Within r2SCAN meta-GGA, NiGaCr4S8 (space group F-43m, No. 216) is found to have an electron effective mass mn* (density of states) of 1.7 m0, an effective density of states in the conduction band at 300 K of 5.5e+19 cm^-3, a separation between the lowest conduction band and the next one of the same spin of 0.11 eV, an effective hole mass of 4.0 m0, an effective hole mass for density of states calculations of 6.3 m0 and a 300 K effective density of valence-band states NV of 3.9e+20 cm^-3.
C2H6KN4O4P (space group Fdd2) was studied in r²SCAN+rVV10, where its electron effective mass mn* (density of states) equals 17 m0, its effective density of states in the conduction band at 300 K equals 1.8e+21 cm^-3, its energy difference between the first and second conduction bands equals 0.00 eV, its effective hole mass equals 18 m0, its effective hole mass for density of states calculations equals 15 m0 and its 300 K effective density of valence-band states NV equals 1.5e+21 cm^-3.